DFT results

| Formula | Symmetry | Case | Functional | Volume [Å³/atom] |
|---|---|---|---|---|
| BaCu2S4Ti | I222 | at 1.5 GPa | GGA-PBEsol | 21 |